DFT results

MACE-MPA-0 (machine-learned potential) predicts that TaMoCo₅Ru (P4/mmm) has a unit cell volume of 99.19 Å³ and a number of atoms in the cell of 8.
DFT (r2SCAN) gives ZrGe₂N₄ (P2₁/m) a unit-cell volume of 193.8 Å³ and a number of formula units Z of 2.
DFT-LDA gives AgGa₃As₂Se₂ (P4̄m2) a cell volume of 184.4 Å³ and a number of formula units Z of 1.
DFT (r2SCAN) predicts that Fe₇RhN (P4₂/mmc) has a cell volume V (Z = 2) of 209.3 Å³.
hybrid DFT (HSE06) gives MoNi4 (R-3m) (remark: doubtful: the cell isn't fully relaxed) a unit cell volume (hexagonal axes, 15 atoms) of 183.1 Å³.
DFT (r2SCAN) predicts that TiPdS₂ (P6̄m2) has a cell volume of 71.87 Å³, a number of formula units Z of 1 and a volume per atom of 17.97 Å³.
CHGNet 0.3.0 (machine-learned potential) gives Hf₃VO₈ (P4̄m2) a volume of the conventional unit cell of 132.3 Å³ and a number of atoms in the cell of 12.
HSE06+D3 predicts that C2HgN2 (I-42d) has a cell volume V (40 atoms) of 835.6 Å³.
r²SCAN+rVV10 predicts that Ti₂Nb₇WSe₁₆ (P6̄m2) has a conventional cell volume of 537.4 Å³ and a number of formula units Z of 1.
mBEEF gives Rb2PdCdHgCl8 (Cm) a unit-cell volume (Z = 2) of 779.6 Å³ and a volume per atom of 29.98 Å³.
DFT (PBEsol) gives Ca₃HgO (Pm3̄m) a conventional cell volume of 109.4 Å³ and a number of atoms in the cell of 5.
DFT (r2SCAN) gives AlGeP (P3m1) a volume of the conventional unit cell (Z = 2) of 128.3 Å³ and a volume per atom of 21.39 Å³.
DFT (PBEsol) gives Cd2Mg6S5Te3 (P3m1) a unit-cell volume of 427.0 Å³, a number of atoms in the cell of 16 and a volume per atom of 26.69 Å³.
r²SCAN+rVV10 predicts that CrPS3 (Pnma) has a unit cell volume of 390.6 Å³ and a number of atoms in the cell of 20.
DFT (r2SCAN) predicts that Bi₄V₂O₁₁ (Cm) has a unit cell volume (34 atoms) of 484.2 Å³.
r²SCAN+D4 predicts that Ga₂SeS₂ (Imm2) has a volume of the unit cell (Z = 2) of 224.6 Å³.
DFT (PBE) predicts that yttrium orthoaluminate (Pnma) has a unit cell volume of 208.7 Å³, a number of formula units Z of 4 and a volume per atom of 10.44 Å³.
DFT (r2SCAN) gives NiAs-type FeSb (P63/mmc) a cell volume V of 74.20 Å³, a number of formula units Z of 2 and a volume per atom of 18.55 Å³.
r²SCAN+U predicts that Cr₂OsO₆ (P4₂/mnm) has a unit cell volume (18 atoms) of 182.7 Å³.
DFT (r2SCAN) predicts that Ra₃CdTa₂O₉ (P3̄m1) has a unit-cell volume (Z = 1) of 225.4 Å³ and a volume per atom of 15.03 Å³.
optB86b-vdW gives BaTl₂ (P6₃/mmc) a volume of the unit cell (6 atoms) of 203.5 Å³.
DFT (r2SCAN) predicts that HfWAl (P6̄m2) has a unit cell volume (3 atoms) of 52.68 Å³.
DFT (r2SCAN) predicts that tristrontium tungstate (P2₁/c) has a unit cell volume (20 atoms) of 295.2 Å³.
DFT (PBEsol) predicts that Ti₂PdAg (Fm3̄m) has a unit cell volume of 256.7 Å³ and a number of atoms in the cell of 16.
PET-MAD-S 1.6 (machine-learned potential) gives Ta2WMo2 (Fmm2) a unit cell volume of 331.6 Å³ and a number of atoms in the cell of 20.
DFT (PBE) gives GeSi₂N₄ (R3m) a unit cell volume (hexagonal axes, Z = 6) of 381.3 Å³.
DFT (r2SCAN) gives SrLaMgSbO₆ (Pc) a conventional cell volume (Z = 2) of 253.4 Å³ and a volume per atom of 12.67 Å³.
r²SCAN+rVV10 predicts that AgInZrS₄ (P4₁22) has a unit-cell volume (28 atoms) of 627.2 Å³.
hybrid DFT (HSE06) predicts that Au₄Ag (C2/m) has a cell volume V (10 atoms) of 175.6 Å³.
DFT (r2SCAN) predicts that RbCo₄Te₄ (C2/m) has a cell volume V of 933.8 Å³ and a number of formula units Z of 4.
DFT-LDA predicts that copper indium telluride (I4̄2d) has a unit cell volume (Z = 4) of 469.0 Å³.
SevenNet-0 (machine-learned potential) predicts that SrYCd₄ (I4̄m2) has a unit cell volume (Z = 2) of 349.5 Å³.